Simulation summary

BaSb (barium antimonide) (P6₃/mmc)
functional: HSE06
remark: doubtful: it includes the strain energy of another functional's geometry
E − E(P-62m): 432.4 meV per atom